First-principles data

| Formula | Symmetry | Functional | Conventional cell volume [Å³] | Number of formula units Z |
|---|---|---|---|---|
| Ru2GeSi | Pmn21, No. 31 | PBEsol | 111.0 | 2 |